Ce2US5 (Pnma)
functional: r²SCAN
depth of the opposite-spin VBM below the overall VBM: 1.10 eV
CBM offset between the two spin channels: 0.50 eV

C15H24CrN3 (R3)
functional: r2SCAN+rVV10 shifted to the HSE06 gap
E_onset (direct absorption, α = 1/μm): 5.20 eV
calculated E_onset − Eg: 0.49 eV
E_onset (direct absorption, α = 10/μm): 5.23 eV
absorption coefficient at 589 nm from direct transitions: 0.00 per μm
η_max of an ideal 0.5 μm thick solar cell (direct transitions only): 0.0 %

Mg3Pd5Ag (P63/mcm)
functional: r²SCAN
unscreened Drude plasma frequency ħω_p: 5.42 eV
localised surface plasmon Q factor (−ε1/ε2) for 633 nm light: 0.48
solar absorptivity of the opaque material: 33 %
visible light transmission (VLT) through a 10 nm film: 32 %
width of the energy range where the principal components of Re ε differ in sign: 0.00 eV
interband ε2 averaged over 800–2500 nm: 27

CdZnGe2As2P2 (C2), light: sun, lifetime: 1, gap: HSE06, bands: semilocal
functional: AMSET (on r2SCAN's bands)
electron mobility in the cell: 3318.4 cm2/V·s
hole mobility in the cell: 346.0 cm2/V·s

ordered Ga0.5Al0.5P0.25Sb0.5As0.25 (Pmm2)
functional: r²SCAN
formation energy: -0.4 eV/atom

CaRh2GeP (I4mm)
functional: GGA-PBEsol
average volume per atom: 16 Å³/atom

yttrium oxyselenide (I4/mmm)
functional: r2SCAN+rVV10
calculated minimum direct band gap: 3.08 eV

Ba6NiPd2Au (R3)
functional: r²SCAN
elastic constant C11: 32.0 GPa
elastic constant C12: 15.7 GPa
elastic constant C13: 14.3 GPa
elastic constant C33: 29.2 GPa
elastic constant C44: 11.2 GPa
elastic constant C14: -0.8 GPa

D024 ZrPd3 (P63/mmc)
functional: HSE
D(E) averaged from about 0.4 eV below to about 0.4 eV above EF: 0.150 states/eV per atom

Ca2NbN3 (C2/c)
functional: r²SCAN
energy above the convex hull: 10 meV/atom
E_coh per atom: 5.57 eV/atom
theoretical density: 4.35 g/cm^3

β-molybdenum digermanide
functional: HSE06 with spin–orbit coupling
undoped Seebeck coefficient at 300 K: 2 uV/K
undoped Seebeck coefficient at 600 K: -4 uV/K
undoped Seebeck coefficient at 900 K: -15 uV/K

BaPd3Ag9 (C2/m)
functional: r²SCAN
interband ε2 averaged over 800–2500 nm: 33

VSi2–Cd2SeTe(001) interface
functional: r2SCAN with HSE06 band edges
remark: this method failed a lab check: a barrier's change between two contacts on one III–V crystal; this method failed a lab check: a barrier's change between two nitrides or other such compounds on Si or Ge
n-type Schottky barrier: 0.15 eV
p-type Schottky barrier: 0.95 eV

ordered CaIrGa0.5Al0.5 (Ibam)
functional: r²SCAN
N(EF): 0.40 per eV per atom

Ba2TiSi2O8 (P4bm), neutral Si vacancy, Si-rich
functional: r²SCAN
ΔM_net: 0.0 μB

SrCa3Si4 (Pmm2)
functional: r²SCAN
average volume per atom: 25 Å³/atom

YCu3Te3 (0001) surface (R-3)
functional: r²SCAN
γ_surf: 0.2 J m⁻²

a-Zr2Al2O7, interstitial C, site-averaged
functional: HSE
remark: this method failed its lab check; a learned potential made the glass
(-2/-3) charge transition level above the VBM: 4.68 eV
(-2/-3) charge transition level below the CBM: 0.59 eV
(-3/-4) charge transition level above the VBM: 3.76 eV
(-3/-4) charge transition level below the CBM: 1.51 eV
(+4/+2) charge transition level above the VBM: 2.77 eV
(+4/+2) charge transition level below the CBM: 2.50 eV

Cs3SrAg2(SCN)7 (I-42m)
functional: HSE
calculated energy band gap: 4.5 eV

Zr2NiPtSn2 (Pm), recoil-free γ-ray resonance absorption by tin-119
functional: r²SCAN
⟨δ⟩ relative to CaSnO3 or SnO2: 1.50 mm/s

ordered Ba0.5Sr0.5ZnOSe (P3m1)
functional: r²SCAN
energy above the convex hull: 24 meV/atom
E_coh per atom: 4.17 eV/atom
theoretical density: 5.19 g/cm^3

CrFe2Ir (I-4m2)
functional: r2SCAN with spin–orbit coupling
magnetocrystalline anisotropy constant: -2.64 MJ/m³
E_MCA: -0.28 meV per magnetic atom
spin magnetization: 0.72 T

LiScPd2 (P4/mmm)
functional: GGA-PBEsol
theoretical density: 7.264 g/cm^3
⟨dNN⟩: 2.723 Å
average nearest-neighbor distance around Sc (CN = 8): 2.723 Å
average nearest-neighbor distance around Li (CN = 8): 2.723 Å

In3SiCN3 (Pm)
functional: PET-OMat-S (machine-learned potential)
remark: without LO-TO splitting
maximum zone-center phonon frequency (no LO-TO splitting): 736 cm-1

Tl2PrYSe4 (P2/m)
functional: r2SCAN+rVV10
splitting of the top two valence bands: 0.88 eV

Y2AuAlO5 (P31m)
functional: r²SCAN
magnetic moment: 0.0 μB per atom

Ti2Ir9Zn (P4/mmm)
functional: r²SCAN
EFG Vzz (Ti): -0.21 ×10²¹ V/m²
asymmetry parameter of the electric field gradient at Ti: 0.00
unsigned quadrupole coupling constant (QCC) of Ti: 1.26 MHz
Ti NQR frequency ν_NQR (highest line): 0.270 MHz
EFG Vzz (Zn): 1.55 ×10²¹ V/m²
asymmetry parameter of the electric field gradient at Zn: 0.00

Au2PtIn (I-4m2)
functional: r²SCAN
closest Au–In contact distance: 2.89 Å
closest Au–Pt contact distance: 2.89 Å

Zr2Al (Cmcm)
functional: r²SCAN
CIE 1976 lightness: 80
a*: -1
b* value: 2
chroma C*: 2

MgPb2Zn3Te6 (P3m1)
functional: r²SCAN
average volume per atom: 35 Å³/atom

BaZn2O3 (Cmc21)
functional: the RPA on the rivals' mixture (on r2SCAN's orbitals)
energy above the mixture of competing phases (RPA): 11 meV/atom

MgPtP (Pnma), NM calculation
functional: r²SCAN
calculated energy band gap: 0.0 eV